DFT results

[DFT (r2SCAN)] Ti6FeCo (space group I4/mmm): unscreened Drude plasma frequency ħω_p = 3.82 eV, smallest principal Drude plasma energy ħω_p = 2.97 eV, lowest-energy plasmon = 16.44 eV, opaque-surface solar absorptance α_sol = 42 %, T_lum (film thickness 10 nm) = 20 %, width of the hyperbolic region = 0.00 eV
[DFT (r2SCAN)] La2RhIrGe4 (space group Amm2): unscreened Drude plasma frequency ħω_p = 4.55 eV, smallest principal Drude plasma energy ħω_p = 2.36 eV, lowest-energy plasmon = 15.17 eV, −ε1/ε2 at 633 nm = 0.01, opaque-surface solar absorptance α_sol = 46 %, T_lum (film thickness 10 nm) = 34 %